DFT results

1. gehlenite dicalcium aluminosilicate: r²SCAN static relative permittivity 8.8; vs experiment: static permittivity 8.2 (gehlenite, 298 K, at 1 MHz)
2. orthorhombic intermetallic MgPd8Al2 in Immm: r²SCAN Pd 4d orbital occupancy per atom 9.4, Pd 4d-band center vs. EF (occupied states) -2.70 eV, Al 3p orbital occupancy per atom 2.0, Al 3p-band center vs. EF (occupied states) -3.64 eV
3. monoclinic calcium magnesium selenide (CaMg3Se4) in Cm, uniaxially strained by -3.6% along [010]: r²SCAN min. optical phonon freq. at Γ (imag. as negative) 33.73 cm-1, average ε∞ 4.155, static refractive index n(0) averaged over directions 2.038
4. monoclinic yttrium titanium oxide (YTi2O5) in Cc: r2SCAN+U maximum altermagnetic spin splitting 0.10 eV, mean altermagnetic band splitting 0.033 eV, energy gain of the most stable altermagnetic configuration over the lowest non-altermagnetic one -0.1 meV per magnetic atom
5. triclinic Ga3ZnON3 in P1: r²SCAN energy above the convex hull 58 meV per atom, atomization energy per atom 4.25 eV atom⁻¹, crystal density 5.98 g/cm^3
6. monoclinic tin(II) phenylphosphonate (C6H5O3PSn) in Cc, holes in the valence band: r2SCAN with spin–orbit coupling (remark: The holes are so heavy that they may hop rather than move in bands, which the calculation assumes) thermopower at 300 K for a doping level of 1e+18 cm⁻³ 726 uV/K, thermopower at 300 K for a doping level of 1e+19 cm⁻³ 528 uV/K, thermopower at 300 K for a doping level of 1e+20 cm⁻³ 329 uV/K, thermopower at 300 K for a doping level of 1e+21 cm⁻³ 134 uV/K
7. Sr2SeS in R-3m, holes: HSE06 with spin–orbit coupling maximum power factor divided by relaxation time at 300 K 5.8 ×10¹⁰ W/(m K² s), maximum power factor divided by relaxation time at 600 K 18 ×10¹⁰ W/(m K² s), maximum power factor divided by relaxation time at 900 K 35 ×10¹⁰ W/(m K² s)
8. Mg2V2O7 in P-1, +1.5% biaxial strain in the (001) plane: HSE06 maximum first-shell O–neighbour separation r_max 1.789 angstrom, (001) out-of-plane strain -1.720 %